- Rb2HgZn3F12 (P21/m): r2SCAN magnetisation 0.086 T, spin polarisation at Fermi level -94 %